DFT results

DFT-r2SCAN gives tetragonal PdRh2Zr (P4/mmm) a λ_dip (reflectance) of 630 nm and a reflectance at the dip of 46 %.